Computed values

- SnICl [Pnma]: r²SCAN+rVV10 frequency of the lowest-lying optic mode at the zone centre 21 cm^-1, ω$_{max}$(Γ) with LO–TO splitting 248 cm^-1
- KI$_2$O$_5$F [P2$_1$]: r²SCAN+rVV10 frequency of the lowest-lying optic mode at the zone centre 49 cm^-1, ω$_{max}$(Γ) with LO–TO splitting 875 cm^-1, average polar-mode frequency ⟨ω⟩ 128 cm^-1
- Ge2TeI2 [R-3m]: r²SCAN+rVV10 frequency of the lowest-lying optic mode at the zone centre -38 cm^-1, ω$_{max}$(Γ) with LO–TO splitting 178 cm^-1
- rubidium potassium thallium chloride Rb$_2$KTlCl$_4$ [R3m]: r²SCAN+rVV10 frequency of the lowest-lying optic mode at the zone centre 46 cm^-1, ω$_{max}$(Γ) with LO–TO splitting 190 cm^-1, average polar-mode frequency ⟨ω⟩ 71 cm^-1
- KGeBr$_3$ [R3c]: r²SCAN+rVV10 frequency of the lowest-lying optic mode at the zone centre 35 cm^-1, ω$_{max}$(Γ) with LO–TO splitting 214 cm^-1, average polar-mode frequency ⟨ω⟩ 69 cm^-1
- IrReAs$_2$Te$_2$ [P2$_1$]: r²SCAN+rVV10 frequency of the lowest-lying optic mode at the zone centre 87 cm^-1, ω$_{max}$(Γ) with LO–TO splitting 264 cm^-1
- Re$_2$O$_5$(SO$_4$)$_2$ [Pbcm]: r²SCAN+rVV10 frequency of the lowest-lying optic mode at the zone centre -8 cm^-1, ω$_{max}$(Γ) with LO–TO splitting 1425 cm^-1, lowest principal static relative permittivity 4.71
- PtGa2Te4 [I4/m]: r²SCAN+rVV10 frequency of the lowest-lying optic mode at the zone centre 68 cm^-1, ω$_{max}$(Γ) with LO–TO splitting 236 cm^-1, 1/ε$_∞$ − 1/ε_0 0.0136
- K$_2$TeSe$_2$ [Immm]: r²SCAN+rVV10 frequency of the lowest-lying optic mode at the zone centre 20 cm^-1, ω$_{max}$(Γ) with LO–TO splitting 191 cm^-1, average polar-mode frequency ⟨ω⟩ 21 cm^-1
- GePSeS2 [P21/c]: r²SCAN+D4 frequency of the lowest-lying optic mode at the zone centre 48 cm^-1, ω$_{max}$(Γ) with LO–TO splitting 587 cm^-1, lowest principal static relative permittivity 8.61
- Ho$_4$O$_5$Cl$_2$ [R-3m]: r²SCAN+D4 frequency of the lowest-lying optic mode at the zone centre 43 cm^-1, ω$_{max}$(Γ) with LO–TO splitting 578 cm^-1, lowest principal static relative permittivity 6.39
- indium gallium selenide InGaSe$_2$ [Pmn2$_1$]: r²SCAN+rVV10 frequency of the lowest-lying optic mode at the zone centre 43 cm^-1, ω$_{max}$(Γ) with LO–TO splitting 271 cm^-1
- PdTeO3 [C2/m]: r²SCAN+rVV10 frequency of the lowest-lying optic mode at the zone centre 95 cm^-1, ω$_{max}$(Γ) with LO–TO splitting 765 cm^-1
- sodium silver antimonide Na$_2$AgSb [Cmcm]: r²SCAN+rVV10 frequency of the lowest-lying optic mode at the zone centre 50 cm^-1, ω$_{max}$(Γ) with LO–TO splitting 218 cm^-1
- KCO$_2$(NO$_3$) [P1]: r2SCAN meta-GGA frequency of the lowest-lying optic mode at the zone centre 75 cm^-1, ω$_{max}$(Γ) with LO–TO splitting 2414 cm^-1
- TlC2O2 [C2/m]: r²SCAN+rVV10 frequency of the lowest-lying optic mode at the zone centre 48 cm^-1, ω$_{max}$(Γ) with LO–TO splitting 1793 cm^-1